Crystal & Space group & System & Theory & Remark & Result \\
\hline
stillwellite-type lanthanum borogermanate & P3$_1$, #144 & F-for-O substitution, 3a (0.55, 0.39, 0.66) & HSE06 & - & ε(−1/+1) − E$_v$ 3.43 eV; E$_c$ − ε(−1/+1) 2.67 eV \\
ordered K$_{0.5}$Na$_{0.5}$PbBr$_3$ & R3, #146 & uniaxially strained by +1.6% along [1$\bar{1}$00] & r2SCAN+rVV10 & - & volume 35.1 Å³ per atom \\
AcLi$_{2}$RbI$_{6}$ & R$\bar{3}$ & - & r2SCAN+rVV10 & - & VBM-referenced center of mass of the occupied I 5p partial DOS -0.98 eV \\
Hf$_2$NiGa & P4/mmm, #123 & - & PBEsol+SOC & - & density of states N(E) averaged over approximately E$_F$ ± 0.2 eV 0.836 states/eV per atom \\
TlAgS & P$\bar{6}$m2, #187 & - & MS0 & - & volume 24.4 Å³ per atom \\
IrSiTe & P2$_1$/c, #14 & - & r2SCAN & - & second-order elastic constant C$_{11}$ 250 GPa; second-order elastic constant C$_{12}$ 75.7 GPa; second-order elastic constant C$_{13}$ 79.2 GPa; second-order elastic constant C$_{22}$ 326 GPa; second-order elastic constant C$_{23}$ 75.7 GPa; second-order elastic constant C$_{33}$ 269 GPa \\
Y$_2$AuP$_2$O & C2/m, #12 & - & HSE06 & - & density of states N(E) averaged over approximately E$_F$ ± 0.4 eV 0.047 states/eV per atom \\
LiMoO$_2$(PO$_4$) & Pbcn, #60 & - & r2SCAN & - & zz component of the Li electric-field-gradient tensor in its principal axis system -0.08 ×10²¹ V/m²; EFG asymmetry (Li) 0.90; size of the Li NMR quadrupolar coupling C$_Q$ 0.077 MHz; highest-frequency Li NQR line 0.044 MHz; zz component of the Mo electric-field-gradient tensor in its principal axis system 9.74 ×10²¹ V/m²; EFG asymmetry (Mo) 0.92 \\
Ti$_3$Si$_2$ & P4/mbm, #127 & - & r2SCAN & - & G 112 GPa; Young's modulus E 270 GPa; transverse contraction ratio 0.21; calculated density 4.38 g/cm3; bulk modulus (K) 151 GPa; elastic anisotropy index Aᵁ 0.40 \\
Ba$_3$In$_2$Al$_2$ & C2/m, #12 & - & r2SCAN & - & second-order elastic constant C$_{46}$ 1.2 GPa \\
Ni$_3$Se$_2$(01$\bar{1}$2) [R32]/BN(110) [F$\bar{4}$3m] stack & - & - & r2SCAN+rVV10 & - & minimum distance across the interface d$_{min}$ 3.06 Å; dipole-induced potential shift at the interface 0.0217 eV \\
ZrNbAl$_4$ & F$\bar{4}$3m, #216 & +1% (001) biaxial strain & HSE06 & - & lowest optical phonon frequency at Γ (imaginary shown as negative) 131.6 cm-1 \\
BaZnSi5 & Pnma & - & r2SCAN & - & formation enthalpy -0.19 eV per atom \\
La5Zn2Sn5 & C2/m & - & r2SCAN & - & product of resistivity and electron mean free path along the least favourable axis 47.3 ×10⁻¹⁶ Ω m² \\
Cs$_2$NaScP$_2$ & Ibam, #72 & evaluated at temperature T = 600 K & r2SCAN+rVV10 & - & a-axis lattice thermal conductivity of a single 100 nm grain 0.75 W/mK; phonon thermal conductivity in the b direction inside one 100 nm grain 0.40 W/mK; intragrain lattice thermal conductivity along c for a grain size of 100 nm 1.2 W/mK \\
BaPt$_2$P$_2$ & P4/nmm, #129 & - & r2SCAN & - & calculated band gap 0.00 eV \\
Ta$_2$Se & P4/nmm, #129 & evaluated at temperature T = 300 K & r2SCAN+rVV10 & - & median heat-carrier MFP 30 nm; median phonon group velocity (heat-carrying modes) 1.9 km/s; median τ of heat-carrying phonons 14 ps \\
barium iodate & C2/c, #15 & evaluated at temperature T = 300 K & r2SCAN & - & frequency ω at which the normalized cumulative κ$_L$ of 100 nm grains reaches 50% 41 cm-1; frequency ω at which the normalized cumulative κ$_L$ of 100 nm grains reaches 90% 193 cm-1 \\
VCuAl2 & P4/mmm & - & r2SCAN & - & second-order elastic constant C$_{11}$ 214 GPa; second-order elastic constant C$_{12}$ 30.3 GPa; second-order elastic constant C$_{13}$ 121 GPa; second-order elastic constant C$_{33}$ 172 GPa; second-order elastic constant C$_{44}$ 119 GPa; second-order elastic constant C$_{66}$ 103 GPa \\
rock-salt zirconium monophosphide & - & - & r2SCAN & - & r.m.s. velocity on the Fermi surface 8.40 10⁵ m/s; intraband plasma frequency for a-axis polarisation 6.72 eV; ω$_p$ (E ∥ b) 6.72 eV; unscreened plasma frequency along c 6.72 eV \\
C$_{10}$H$_{18}$O$_4$Sn$_2$ & P$\bar{1}$, #2 & - & r2SCAN+rVV10 & - & calculated smallest valence-to-conduction band separation at the same k-point 3.31 eV; calculated E$_g$^SOC 3.31 eV \\
Cr$_3$B$_7$O$_{13}$F & F$\bar{4}$3c, #219 & - & r2SCAN+U & - & calculated density 3.46 g/cm3 \\
Fm-3m LaS(100) on Fm-3m CaS(100) & - & - & r2SCAN+rVV10 & - & minimum distance across the interface d$_{min}$ 2.86 Å; dipole-induced potential shift at the interface -0.213 eV \\
Ba3CaTe2O9 & P-3m1 & - & r2SCAN & - & N(E$_F$) including spin-orbit coupling 0.01 per eV per atom \\
MnScTi$_4$Se$_{12}$ & P$\bar{3}$1m, #162 & - & r2SCAN+rVV10 & - & bulk modulus K 40 GPa \\
Tc$_2$P$_3$ & C2/m, #12 & conduction electrons & HSE06+SOC & - & thermopower at 900 K for a doping level of 1e+18 cm⁻³ 5 μV/K; thermopower at 900 K for a doping level of 1e+19 cm⁻³ 5 μV/K; thermopower at 900 K for a doping level of 1e+20 cm⁻³ 4 μV/K; thermopower at 900 K for a doping level of 1e+21 cm⁻³ 2 μV/K \\
amorphous Si$_{0.8}$Al$_{0.2}$O$_{1.9}$ deposited on 1L WS$_2$ & - & - & r2SCAN with hybrid band edges & a learned potential made the glass; this method failed its lab check & ΔE$_c$ (barrier for electrons) 2.526 eV; ΔE$_v$ (barrier for holes) 4.361 eV \\
Rb$_4$ScNp$_3$S$_8$ & R$\bar{3}$m, #166 & - & r2SCAN+rVV10 & - & valence band effective density of states N$_v$ at 300 K 5.6e+19 cm^-3; energy separation to the next valence band of the same spin 0.00 eV; separation of the valence-band edges of the two spin channels 2.18 eV \\
Pd$_5$HgSe & P4/mmm, #123 & - & r2SCAN & - & formation enthalpy -0.23 eV per atom \\
WMoO6 & R3m & -1.5% biaxial strain in the (0001) plane & r2SCAN0 & - & calculated direct gap E$_g$,dir 4.319 eV \\
LuTa$_3$O$_9$ & Pnma, #62 & - & r2SCAN & - & magnetization M 0.00 Bohr magnetons per atom \\
CaCu$_2$Si & Pnma, #62 & - & r2SCAN & - & calculated band gap 0.00 eV \\